| Formula | Symmetry | Theory | Result | observed |
|---|---|---|---|---|
| calcium acetylide (CaC<sub>2</sub>) | C2/m | DFT (r2SCAN) | energy above hull 94 meV/atom; cohesive energy 5.91 eV/atom; density 2.23 g/cm³ | CaC2 (I4/mmm): density = 2210 kg/m³ (293 K) |
| SrTh(PO4)2 | C2 | DFT (r2SCAN) | energy above hull 0.0 meV/atom; cohesive energy 6.29 eV/atom; density 5.12 g/cm³; formation energy with spin-orbit coupling -3.187 eV/atom | - |